{"formula": "SrTa₄O₁₁", "sg": "P6₃22", "xc": "r²SCAN", "Ta 5d electron count per atom (filled states)": 2.3, "VBM-referenced center of mass of the occupied Ta 5d partial DOS [eV]": -3.60, "O 2p electron count per atom (filled states)": 4.9, "VBM-referenced center of mass of the occupied O 2p partial DOS [eV]": -2.21}
{"formula": "SrIr₂Ga₂B", "sg": "P4/mmm", "xc": "r²SCAN", "Ir 5d electron count per atom (filled states)": 7.9, "occupied Ir 5d band centre relative to EF [eV]": -4.23, "Ga 4s electron count per atom (filled states)": 1.2, "occupied Ga 4s band centre relative to EF [eV]": -7.56, "Ga 4p electron count per atom (filled states)": 2.4, "occupied Ga 4p band centre relative to EF [eV]": -3.73}
{"formula": "Rh₄Zn₅Ge", "sg": "C2/m", "xc": "r²SCAN", "Ge 4p electron count per atom (filled states)": 3.1, "occupied Ge 4p band centre relative to EF [eV]": -4.66}
{"formula": "Lu(NO3)(OH)2", "sg": "P21", "xc": "r2SCAN+rVV10", "Lu 5d electron count per atom (filled states)": 1.2, "VBM-referenced center of mass of the occupied Lu 5d partial DOS [eV]": -3.07, "Lu 4f electron count per atom (filled states)": 14, "VBM-referenced center of mass of the occupied Lu 4f partial DOS [eV]": -1.46, "N 2p electron count per atom (filled states)": 1.8, "VBM-referenced center of mass of the occupied N 2p partial DOS [eV]": -7.71}
{"formula": "CaLaZn2Si2", "sg": "P-3m1", "xc": "r²SCAN", "La 5d electron count per atom (filled states)": 2.4, "occupied La 5d band centre relative to EF [eV]": -2.32, "La 4f electron count per atom (filled states)": 0.2, "occupied La 4f band centre relative to EF [eV]": -1.79, "Zn 3d electron count per atom (filled states)": 9.9, "occupied Zn 3d band centre relative to EF [eV]": -7.66}
{"formula": "alpha-(UO₂)₂(C₂O₄)(OH)₂·2H₂O", "xc": "r2SCAN+rVV10", "C 2p electron count per atom (filled states)": 1.8, "VBM-referenced center of mass of the occupied C 2p partial DOS [eV]": -6.23, "O 2p electron count per atom (filled states)": 4.6, "VBM-referenced center of mass of the occupied O 2p partial DOS [eV]": -2.88}
{"formula": "NaMnS₂", "sg": "Pmn2₁", "xc": "r²SCAN", "Mn 3d electron count per atom (filled states)": 5.2, "VBM-referenced center of mass of the occupied Mn 3d partial DOS [eV]": -3.10, "S 3p electron count per atom (filled states)": 5.0, "VBM-referenced center of mass of the occupied S 3p partial DOS [eV]": -2.76}
{"formula": "YNiBi", "sg": "P6₃mc", "xc": "r²SCAN", "Bi 6p electron count per atom (filled states)": 3.7, "occupied Bi 6p band centre relative to EF [eV]": -3.80}